Simulation summary

At the r2SCAN+rVV10 level, Tl2TeI6 (space group P21/c) shows a unit cell volume (Z = 2) of 721.3 Å³.
At the DFT-r2SCAN level, Zr2Os3Ir (space group Cmcm) shows a volume of the conventional unit cell of 401.3 Å³, a number of formula units Z of 4 and a volume per atom of 16.72 Å³.
According to r2SCAN+SOC, TaGeSi (space group I4mm) has a conventional cell volume (6 atoms) of 91.78 Å³.
According to DFT-r2SCAN, Pb(SCN)Cl (space group Pnma) has a volume of the unit cell (20 atoms) of 421.8 Å³.
According to PET-MAD-S 1.6 (machine-learned potential), AlCuBaSi2 (space group I-4m2) has a unit cell volume of 198.1 Å³ and a number of formula units Z of 2.
According to r2SCAN+U, Ti4HfMnO12 (space group Cmmm) has a cell volume of 382.0 Å³ and a number of atoms in the cell of 36.
At the DFT-PBEsol level, SnGaBa2P (space group P21/m) shows a volume of the conventional unit cell of 334.2 Å³ and a number of atoms in the cell of 10.
According to DFT-r2SCAN, IrOsLi5Si3 (space group R3m) has a cell volume (hexagonal axes) of 417.9 Å³ and a number of atoms in the cell of 30.
At the DFT-PBEsol level, CuBa2As (space group Fm-3m) shows a volume of the unit cell of 471.2 Å³ and a number of formula units Z of 4.
According to PET-OMAD-S (machine-learned potential), CdSiN2 (space group I-42d) has a conventional cell volume (Z = 4) of 188.1 Å³.
According to DFT-HSE06, AlNiZr2 (space group Pmm2) has a unit cell volume (4 atoms) of 72.16 Å³.
According to r2SCAN+D3(BJ), SnTa2O6 (space group C2/c) has a volume of the conventional unit cell of 462.1 Å³, a number of atoms in the cell of 36 and a volume per atom of 12.84 Å³.
According to DFT-r2SCAN, LaCaSiI3 (space group P3m1) has a unit cell volume (Z = 2) of 439.8 Å³.
At the r2SCAN+D3(BJ)-ATM level, Li2NaO3 (space group R32) shows a unit cell volume (hexagonal axes, 36 atoms) of 356.7 Å³ and a volume per atom of 9.907 Å³.
According to DFT-r2SCAN, Al2ScLi (space group F-43m) has a volume of the unit cell (Z = 4) of 270.6 Å³.
According to HISS+SOC, Zn2Cd2SeTe3 (space group Amm2) has a unit cell volume of 479.3 Å³, a number of atoms in the cell of 16 and a volume per atom of 29.96 Å³.
At the DFT-r2SCAN level, Ca2FeC2N2 (space group C2/m) shows a conventional cell volume (28 atoms) of 404.9 Å³.
According to WC, K2Al2SeS3 (space group P1) has a volume of the conventional unit cell of 247.1 Å³, a number of atoms in the cell of 8 and a volume per atom of 30.89 Å³.
According to DFT-r2SCAN, Ta6VFe (space group I4/mmm) has a cell volume V of 265.4 Å³, a number of atoms in the cell of 16 and a volume per atom of 16.59 Å³.
According to MACE-MPA-0 (machine-learned potential), Sr4SnO6 (space group R-3c) has a cell volume (hexagonal axes, 66 atoms) of 1057 Å³.
According to DFT-PBEsol, La4Pt3 (space group I-43d) has a unit cell volume of 731.6 Å³ and a number of atoms in the cell of 28.
At the DFT-r2SCAN level, Cu2LiCsBr4 (space group I222) shows a unit cell volume (16 atoms) of 516.9 Å³.
According to DFT-PBEsol, Al2SrBaF10 (space group Imm2) (remark: doubtful: it relaxed to a cell whose proportions differ from the given one's by over 8%) has a unit cell volume of 417.9 Å³ and a number of formula units Z of 2.
According to DFT-PBEsol, molybdenum triselenide (space group Imma) has a unit cell volume of 353.2 Å³ and a number of atoms in the cell of 16.